First-principles data

TeO2 in Ima2, (010) surface, ending in O over TeO2, from the bulk band edges by r2SCAN meta-GGA → VBM depth below vacuum 7.13 eV
tetragonal VCs₂F₄ in I4/mmm, #139, (100) surface, 6.3 Å slab by HSE03 (remark: not the ground state) → VBM depth below vacuum 2.34 eV
monoclinic SnHgAg₂Te₂Se₂ in C2, #5, (001) surface, top layer a half-occupied layer of Hg, then Te, from the bulk band edges by HSE06 hybrid DFT → VBM depth below vacuum 5.45 eV
orthorhombic PuRb₂Cl₅ in Pnma, #62, (110) surface, top layer Cl, then Cl, from the bulk band edges by r²SCAN+rVV10 → VBM depth below vacuum 5.58 eV